First-principles data

Task: estimate the r2SCAN meta-GGA result for La3Ir (Pnma).
Answer: maximum atomic magnetic moment μ_max 0.07 μ_B, saturation magnetisation μ_0M_s 0.06 T and modulus of the electron spin polarization P(EF) 2 %

Task: estimate the DFT (PBEsol) result for SrNiAu2 (R3m).
Answer: volume 21.8 Å³/atom

Task: estimate the revTPSS result for SbInF6 (R-3) (remark: doubtful: it includes the strain energy of another functional's geometry).
Answer: heat of formation -2.34 eV atom⁻¹

Q: What does r²SCAN+rVV10 give for K2Ce2TiS6 (C2/m)?
A: The formation energy relative to the convex hull is 86 meV/atom, the E_coh is 4.98 eV atom⁻¹ and the density is 3.30 g/cm^3.

Task: estimate the r2SCAN meta-GGA result for LaRh4Ga6 (P-6m2).
Answer: average net Bader charge per La atom 1.57 e, average net Bader charge per Rh atom -0.95 e and average net Bader charge per Ga atom 0.37 e

Q: What does r2SCAN meta-GGA give for Ta4Fe4Si7 (I4/mmm)?
A: The one-dimensional r.m.s. amplitude of vibration of tantalum atoms at 298 K is 0.055 Å, the one-dimensional r.m.s. amplitude of vibration of iron atoms at 298 K is 0.055 Å and the one-dimensional r.m.s. amplitude of vibration of silicon atoms at 298 K is 0.064 Å.

Q: What does r2SCAN meta-GGA give for La4Pd12Al (Im-3m)?
A: The density of states at the Fermi level is 0.22 per eV per atom.

Q: What does r²SCAN + spin-orbit coupling give for free carriers (electrons) in NH4VO2(SO4)·3H2O (P21) (remark: The electrons are so heavy that they may hop rather than move in bands, which the calculation assumes)?
A: The max. power factor/τ (T = 300 K) is 13 ×10¹⁰ W/(m K² s), the max. power factor/τ (T = 600 K) is 16 ×10¹⁰ W/(m K² s) and the max. power factor/τ (T = 900 K) is 14 ×10¹⁰ W/(m K² s).